At the DFT-HSE06 level, NaGdCu6O8 (space group Pm-3) shows a computed min. direct gap of 2.58 eV.

According to r²SCAN with independent particles and HSE06's gap, at 589 nm, YTa2O5N (space group Pc) (gap: HSE06, wavelength: 589, thickness: 500) has a refractive index n at 589 nm (below the direct band gap) of 2.31 and a birefringence Δn at 589 nm for a photon energy below the direct gap of 0.019.

At the DFT-r2SCAN level, Ga₇AlN₈ (space group Cm) (at 6 GPa) shows a conduction-band effective mass of 0.21 m_0.

According to DFT-r2SCAN, CaNiIn2 (space group Cmcm) has a √⟨u_a²⟩ of Ca at 298 K of 0.106 Å, a √⟨u_b²⟩ of Ca at 298 K of 0.099 Å, a root-mean-square displacement of calcium along the c axis at 298 K of 0.106 Å, a √⟨u_a²⟩ of Ni at 298 K of 0.091 Å, a √⟨u_b²⟩ of Ni at 298 K of 0.100 Å and a root-mean-square displacement of nickel along the c axis at 298 K of 0.092 Å.

At the r²SCAN+rVV10 level, TlAgCdTe₃ (space group Cm) (remark: without scattering by electrons) shows a lattice thermal conductivity κa at 300 K from r2SCAN BTE calculations of 1.41 W/mK, a BTE-calculated b-direction phonon thermal conductivity κph at 300 K in r2SCAN of 1.51 W/mK, a r2SCAN BTE lattice thermal conductivity along c at 300 K of 1.35 W/mK, an isotopically pure average lattice thermal conductivity at 300 K (r2SCAN, BTE) of 1.44 W/mK and a phonon thermal conductivity κph in the direction where it is highest, from the Boltzmann equation with r2SCAN at 300 K of 1.51 W/mK.

At the DFT-HSE06 level, In6AlPSb6 (space group Imm2) shows a computed minimum direct band gap of 0.299 eV.

At the DFT-r2SCAN level, SrMg₂MoN₄ (space group Pmn2₁) shows an electric field gradient Vzz at Sr of 5.37 ×10²¹ V/m², a Sr-site field-gradient asymmetry parameter of 0.87, a magnitude of e²qQ/h at the Sr site of 39.6 MHz, a maximum strontium nuclear quadrupole resonance (NQR) frequency of 6.18 MHz, an electric field gradient Vzz at Mg of 0.95 ×10²¹ V/m² and a Mg-site field-gradient asymmetry parameter of 0.10.

According to r²SCAN with HSE06 band edges, interstitial H in BN (space group F-43m) has an E_ZPL (hole capture, initial charge -1) of 3.90 eV, an avg. phonon energy (h⁺ capture at q = -1) of 118 meV and an emission peak energy for radiative hole capture in charge state -1 of 2.61 eV.